formula & space group & method & remark & result \\
\hline
BiHg2 & P6/mmm, No. 191 & PET-OMAD-S (machine-learned potential) & doubtful: it relaxed to a cell whose proportions differ from the given one's by over 8% & conventional cell volume 75.48 Å³; number of formula units Z 1; volume per atom 25.16 Å³ \\
Ga2Co & P4/mmm, No. 123 & r2SCAN meta-GGA & - & conventional cell volume (3 atoms) 43.84 Å³ \\
Ta2IrAl3 & P63/mmc & HSEsol+SOC & - & conventional cell volume 179.4 Å³; number of formula units Z 2 \\
TiHfGe2 & R-3m, No. 166 & HSE06 hybrid DFT & - & conventional cell volume (hexagonal axes, 12 atoms) 222.1 Å³ \\